First-principles data

crystal & space group & functional & result \\
\hline
GePtTe & Pca2$_1$, no. 29 & r2SCAN & volume of the conventional unit cell 250.4 Å³; number of atoms in the cell 12 \\
CaF$_6$GeSn & Cc, no. 9 & PBE & volume of the conventional unit cell 984.6 Å³; number of formula units Z 4 \\
CrGeNb & Pnma, no. 62 & r2SCAN & volume of the conventional unit cell (Z = 4) 186.0 Å³ \\
Cu$_3$NiZr$_{12}$ & I4/mmm, no. 139 & HSE12s & volume of the conventional unit cell 648.7 Å³; number of formula units Z 2 \\